r²SCAN+rVV10 predicts that the YPd$_3$(111) [Pm$\bar{3}$m]/CaSnF$_6$(01$\bar{1}$2) [R$\bar{3}$] interface has a shortest distance across of 2.29 Å and an interface dipole of 0.333 eV.
r2SCAN predicts that the zirconium oxide Zr$_3$O in No. 182 (temperature: 300 K) has a median free path (heat carriers) of 34 nm, a median speed (heat carriers) of 2.5 km/s and a median lifetime (heat carriers) of 15 ps.
r²SCAN+rVV10 predicts that Ce$_4$C$_2$Br$_5$ in No. 71 (remark: One compound that might be among its lowest competing phases, Ce12C6Br17 (structure by analogy, space group C2/c, with 70 atoms in its primitive cell), went uncalculated, so the energy above the hull may be too low) has an energy above hull of 0.0 meV/atom.
r2SCAN predicts that intermetallic RbAu$_5$ in No. 191 has a unscreened plasma energy of free electrons of 5.14 eV, a least unscreened plasma energy over polarisations of 4.53 eV, a sunlight absorbed by an opaque piece of 42 %, a daylight through a 10 nm film of 36 %, a width of hyperbolic range of 0.30 eV and a mean interband ε2 from 800 to 2500 nm of 16.
HSE06+SOC predicts that electrons as charge carriers in NaMg(SO$_4$)F·2H$_2$O in No. 11 has a Seebeck coefficient at 600 K (doping 1e+18 per cm³) of -499 μV/K, a Seebeck coefficient at 600 K (doping 1e+19 per cm³) of -303 μV/K and a Seebeck coefficient at 600 K (doping 1e+20 per cm³) of -128 μV/K.
r2SCAN predicts that the magnesium cobalt aluminum silicide Mg$_3$CoAl$_3$Si$_2$ in No. 189 has an electrons per atom (filled shells, Co 3d) of 8.2, a band centre from the Fermi level (filled shells, Co 3d) of -1.44 eV, an electrons per atom (filled shells, Al 3p) of 2.5, a band centre from the Fermi level (filled shells, Al 3p) of -3.79 eV, an electrons per atom (filled shells, Si 3p) of 3.6 and a band centre from the Fermi level (filled shells, Si 3p) of -2.95 eV.
r²SCAN+U predicts that the iron aluminum tungsten oxide FeAlW$_2$O$_8$ in No. 2 (remark: without LO-TO splitting) has a highest zone-center phonon of 838 cm-1.
r2SCAN gives interstitial B in YAl3N4 in Cm a volume that one added B atom takes up of 11.4 Å³ and a change of the cell's net moment with one B atom added of 1 μB.